Simulation summary

Compound  Symmetry  Theory  Magnetocrystalline anisotropy constant [MJ/m³]  MAE [meV per magnetic atom]  Spin contribution to the magnetization [T]
orthorhombic MgRu$_6$V$_5$  Immm  r²SCAN+SOC  0.022  0.0044  0.15